ordered Ge₀.₇₅Si₀.₂₅ in P4̄m2, +1.5% uniaxial strain along [001] | GW (G₀W₀@PBE) | calculated minimum direct energy gap 1.101 eV
ordered Ga₀.₅Al₀.₅ in P4/nmm | GGA-PBEsol | formation energy 0.0 eV atom⁻¹
NaBe2P2 in P-3m1 | GGA-PBEsol | ω_log 11.9 meV | λ_L (clean limit) 62 nm | intrinsic coherence length ξ_0 152 nm | superconducting gap anisotropy on the Fermi surface 35 % | λ × mean-squared phonon energy 554 meV²
TlF-I in P4/nmm | rev-vdW-DF2 | formation energy -1.8 eV atom⁻¹ [experiment: TlF (Pbcm): formation enthalpy = -74 kcal/mol (298 K)]
LiGe2N3 in Cmc21, gap: HSE06, wavelength: 589, thickness: 500 | r2SCAN with independent particles and HSE06's gap, where absorption reaches 1 per μm (remark: 0.70 eV above the gap) | absorption onset (α = 1 μm⁻¹) 2.77 eV
Li2BaPd2 in P4/mmm | r²SCAN | room-temperature resistivity 13 μΩ·cm
YGaTeO6 in P312 | HSE | calculated min. direct gap 5.60 eV | crystal density 5.78 g/cm^3
D022 Al₃Ti | PBEsol with the coupling to phonons | linear specific heat coefficient 4.60 mJ/(mol K²)
MgGeBr₄ in R3̄m | rev-vdW-DF2 | formation energy -1.1 eV atom⁻¹
Sn₂CuEu in Cmcm | r²SCAN | modulus of elasticity in shear 27 GPa | Young's modulus 69 GPa
NiSr₃H₂O₃ in P4/mbm | r²SCAN | calculated band gap 0.5 eV
U5C2S2 in R-3m | r²SCAN | crystal density 12.78 g/cm^3 | crystal binding energy relative to isolated atoms 6.18 eV atom⁻¹ | total DOS at the Fermi energy 0.88 per eV per atom